{"compound": "PdAu2Bi6", "space_group": "P2_1/c", "method": "r2SCAN+rVV10", "E_form [eV per atom]": -0.01}
{"compound": "Sr6Br5Cl7", "space_group": "Amm2", "method": "r2SCAN+rVV10", "energy offset between the first and second valence bands [eV]": 0.00}
{"compound": "La3Ni2Ge4", "space_group": "C2/m", "method": "r2SCAN", "La 5d contribution to N(E_F) in states per eV per La atom": 0.59, "La 4f contribution to N(E_F) in states per eV per La atom": 0.062, "Ni 3d contribution to N(E_F) in states per eV per Ni atom": 0.70, "Ge 4s contribution to N(E_F) in states per eV per Ge atom": 0.017, "Ge 4p contribution to N(E_F) in states per eV per Ge atom": 0.36}
{"compound": "KRb3BeP2", "space_group": "R3m", "method": "PBEsol", "remark": "doubtful", "static dielectric constant": 8.7}